We ran r2SCAN shifted to the HSE06 gap on YSnF7 (space group P2_1, no. 4) and found that its direct optical absorption onset E_onset at 1 μm⁻¹ is 7.77 eV, its calculated absorption onset relative to the band gap is 0.27 eV, its direct optical absorption onset E_onset at 10 μm⁻¹ is 8.38 eV, its direct-transition absorption coefficient α(589 nm) is 0.00 per μm and its limiting efficiency of a 0.5-micrometre-thick solar cell based on the direct absorption spectrum is 0.0 %.

When Na2TlSbBr6 (space group R3) is calculated with r2SCAN shifted to the HSE06 gap+SOC, the direct optical absorption onset E_onset at 1 μm⁻¹ is 2.89 eV, the calculated absorption onset relative to the band gap is 0.04 eV, the direct optical absorption onset E_onset at 10 μm⁻¹ is 3.34 eV, the direct-transition absorption coefficient α(589 nm) is 0.00 per μm and the limiting efficiency of a 0.5-micrometre-thick solar cell based on the direct absorption spectrum is 5.5 %.

When K2PaTaO6 (space group P4mm) is calculated with r2SCAN shifted to the HSE06 gap, the direct optical absorption onset E_onset at 1 μm⁻¹ is 5.30 eV, the calculated absorption onset relative to the band gap is 0.36 eV, the direct optical absorption onset E_onset at 10 μm⁻¹ is 5.45 eV, the direct-transition absorption coefficient α(589 nm) is 0.00 per μm and the limiting efficiency of a 0.5-micrometre-thick solar cell based on the direct absorption spectrum is 0.0 %.

When C8H16Mn3N6O16 (space group P-1, no. 2) is calculated with r2SCAN+U+rVV10 shifted to the HSE06 gap, the direct optical absorption onset E_onset at 1 μm⁻¹ is 5.33 eV, the calculated absorption onset relative to the band gap is 1.63 eV, the direct optical absorption onset E_onset at 10 μm⁻¹ is 5.52 eV, the direct-transition absorption coefficient α(589 nm) is 0.00 per μm and the limiting efficiency of a 0.5-micrometre-thick solar cell based on the direct absorption spectrum is 0.1 %.

We ran r2SCAN shifted to the HSE06 gap+SOC on SrBi2ZrO6 (space group R3, no. 146) and found that its direct optical absorption onset E_onset at 1 μm⁻¹ is 3.58 eV, its calculated absorption onset relative to the band gap is 0.03 eV, its direct optical absorption onset E_onset at 10 μm⁻¹ is 3.66 eV, its direct-transition absorption coefficient α(589 nm) is 0.00 per μm and its limiting efficiency of a 0.5-micrometre-thick solar cell based on the direct absorption spectrum is 0.9 %.

We ran r2SCAN+rVV10 shifted to the HSE06 gap on (N2H6)(AsF3)F2 (space group Ama2, no. 40) and found that its direct optical absorption onset E_onset at 1 μm⁻¹ is 6.87 eV, its calculated absorption onset relative to the band gap is 0.22 eV, its direct optical absorption onset E_onset at 10 μm⁻¹ is 6.99 eV, its direct-transition absorption coefficient α(589 nm) is 0.00 per μm and its limiting efficiency of a 0.5-micrometre-thick solar cell based on the direct absorption spectrum is 0.0 %.

When C4H4N4O2Zn (space group P2_1/c, no. 14) is calculated with r2SCAN+rVV10 shifted to the HSE06 gap, the direct optical absorption onset E_onset at 1 μm⁻¹ is 6.92 eV, the calculated absorption onset relative to the band gap is 0.30 eV, the direct optical absorption onset E_onset at 10 μm⁻¹ is 7.14 eV, the direct-transition absorption coefficient α(589 nm) is 0.00 per μm and the limiting efficiency of a 0.5-micrometre-thick solar cell based on the direct absorption spectrum is 0.0 %.

We ran r2SCAN shifted to the HSE06 gap on BaNdInO4 (space group P2_1/c, no. 14) (remark: 4f levels left out) and found that its direct optical absorption onset E_onset at 1 μm⁻¹ is 4.65 eV, its calculated absorption onset relative to the band gap is 0.48 eV, its direct optical absorption onset E_onset at 10 μm⁻¹ is 5.27 eV, its direct-transition absorption coefficient α(589 nm) is 0.00 per μm and its limiting efficiency of a 0.5-micrometre-thick solar cell based on the direct absorption spectrum is 0.0 %.

When Ba2P6O17 (space group P2_1, no. 4) is calculated with r2SCAN shifted to the HSE06 gap, the direct optical absorption onset E_onset at 1 μm⁻¹ is 8.19 eV, the calculated absorption onset relative to the band gap is 0.74 eV, the direct optical absorption onset E_onset at 10 μm⁻¹ is 9.11 eV, the direct-transition absorption coefficient α(589 nm) is 0.00 per μm and the limiting efficiency of a 0.5-micrometre-thick solar cell based on the direct absorption spectrum is 0.0 %.

When NaMn2CrF8 (space group Cmmm, no. 65) is calculated with r2SCAN+U shifted to the HSE06 gap, the direct optical absorption onset E_onset at 1 μm⁻¹ is 4.28 eV, the calculated absorption onset relative to the band gap is 0.34 eV, the direct optical absorption onset E_onset at 10 μm⁻¹ is 4.63 eV, the direct-transition absorption coefficient α(589 nm) is 0.00 per μm and the limiting efficiency of a 0.5-micrometre-thick solar cell based on the direct absorption spectrum is 0.0 %.

When CaAl3AmO7 (space group P2_1, no. 4) is calculated with r2SCAN shifted to the HSE06 gap, the direct optical absorption onset E_onset at 1 μm⁻¹ is 3.44 eV, the calculated absorption onset relative to the band gap is 0.02 eV, the direct optical absorption onset E_onset at 10 μm⁻¹ is 5.69 eV, the direct-transition absorption coefficient α(589 nm) is 0.00 per μm and the limiting efficiency of a 0.5-micrometre-thick solar cell based on the direct absorption spectrum is 1.2 %.

We ran r2SCAN shifted to the HSE06 gap on Ba7Ge(BO3)6 (space group R-3, no. 148) and found that its direct optical absorption onset E_onset at 1 μm⁻¹ is 6.37 eV, its calculated absorption onset relative to the band gap is 0.59 eV, its direct optical absorption onset E_onset at 10 μm⁻¹ is 7.10 eV, its direct-transition absorption coefficient α(589 nm) is 0.00 per μm and its limiting efficiency of a 0.5-micrometre-thick solar cell based on the direct absorption spectrum is 0.0 %.